Calculated properties

Li$_{3}$AlGa$_{2}$S$_{6}$ in C2 was studied in PBE+D3(BJ), where its unit cell volume (24 atoms) equals 446.3 Å³ and its volume per atom equals 18.60 Å³.
NiAg2Al3 in P3m1 was studied in r²SCAN, where its unit cell volume (6 atoms) equals 91.18 Å³ and its volume per atom equals 15.20 Å³.
Sc$_{6}$AsP$_{3}$ in P2$_{1}$/m was studied in r²SCAN, where its unit cell volume equals 402.0 Å³ and its number of formula units Z equals 2.
Within LDA, InAl$_{2}$Sn in Fm$\bar{3}$m is found to have a unit cell volume (Z = 4) of 342.5 Å³.
Cu$_{2}$NiSn in Pm was studied in LDA, where its unit cell volume equals 102.5 Å³, its number of atoms in the cell equals 8 and its volume per atom equals 12.81 Å³.
Within PBEsol, antifluorite K₂PtCl₆ is found to have a unit cell volume (36 atoms) of 916.0 Å³.
Within PBE, Er$_{4}$NiAs in P4/mcc is found to have a unit cell volume of 287.6 Å³ and a number of atoms in the cell of 12.
BaNb$_{3}$O$_{8}$ in C2/m was studied in r²SCAN, where its unit cell volume equals 419.8 Å³, its number of formula units Z equals 2 and its volume per atom equals 17.49 Å³.
Within PBEsol, SnSiGeO6 in P1 is found to have a unit cell volume of 129.6 Å³ and a number of formula units Z of 1.
Within r²SCAN+U+rVV10, FeSb$_{3}$O$_{6}$ in P2$_{1}$/c is found to have a unit cell volume (40 atoms) of 588.0 Å³ and a volume per atom of 14.70 Å³.
In$_{6}$AsN$_{5}$ in P31m was studied in PBEsol, where its unit cell volume equals 205.2 Å³ and its number of formula units Z equals 1.
Within HSE06, Cu$_{2}$BeSiSe$_{2}$S$_{2}$ in Pc is found to have a unit cell volume of 293.8 Å³ and a number of atoms in the cell of 16.